Computed values

r2SCAN predicts that MgMnHfSe₄ in Imma, orthorhombic (300 K) has a median free path (heat carriers) of 52 nm, a median speed (heat carriers) of 2.0 km/s and a median lifetime (heat carriers) of 23 ps.

r2SCAN predicts that LaPtSbO₆ in P312, trigonal (300 K) has a median free path (heat carriers) of 36 nm, a median speed (heat carriers) of 2.6 km/s and a median lifetime (heat carriers) of 14 ps.

r2SCAN+U predicts that CuFeO(PO₄) in Pnma, orthorhombic (300 K) has a median free path (heat carriers) of 30 nm, a median speed (heat carriers) of 3.2 km/s and a median lifetime (heat carriers) of 8.9 ps.

r2SCAN+rVV10 predicts that SrYAgTe3 in Pnma (at 300 K) has a median free path (heat carriers) of 25 nm, a median speed (heat carriers) of 1.6 km/s and a median lifetime (heat carriers) of 14 ps.

r2SCAN gives O3-type NaCrS2 in R-3m (at 300 K) a median free path (heat carriers) of 19 nm, a median speed (heat carriers) of 3.1 km/s and a median lifetime (heat carriers) of 5.5 ps.

r2SCAN predicts that Sr₆HfO₈ in Fm3̄m, cubic (600 K) has a median free path (heat carriers) of 20 nm, a median speed (heat carriers) of 3.1 km/s and a median lifetime (heat carriers) of 5.3 ps.

r2SCAN predicts that Li₂PdP₂O₇ in Imma, orthorhombic (300 K) has a median free path (heat carriers) of 34 nm, a median speed (heat carriers) of 2.4 km/s and a median lifetime (heat carriers) of 12 ps.

r2SCAN+rVV10 predicts that SiAsS in P1̄, triclinic (300 K) has a median free path (heat carriers) of 62 nm, a median speed (heat carriers) of 3.0 km/s and a median lifetime (heat carriers) of 18 ps.